Simulation summary

With DFT (PBEsol), we obtain for fluorite-type LuH2 [Fm-3m] a cell volume V of 122.3 Å³ and a number of atoms in the cell of 12.
With r²SCAN+D4, we obtain for CdI6Tl4 [P4/mnc, no. 128] a unit cell volume of 862.2 Å³, a number of atoms in the cell of 22 and a volume per atom of 39.19 Å³.
Calculations on AlAs2Ga2P [P3m1, no. 156] with PET-OMat-S (machine-learned potential) yield a unit-cell volume (Z = 1) of 136.3 Å³ and a volume per atom of 22.72 Å³.
With r2SCAN meta-GGA, we obtain for O5Y2Zr [C2/c, no. 15] a unit-cell volume of 456.3 Å³ and a number of atoms in the cell of 32.